Calculated properties

Compound; Symmetry; Theory; Result
Ge1 O8 Si3; P3_221; DFT-r2SCAN; "band gap's slope at 300 K -1.08 meV/K; band gap's zero point shift -760 meV; band gap's shift at 300 K -953 meV; band gap's change from 0 to 300 K -193 meV; mean electronic permittivity 2.50"
As1 Br1 Hg3 S4; P6_3mc; DFT-r2SCAN; "electron mass (in the ab plane) 0.26 m_e; electron mass (along c) 1.9 m_e"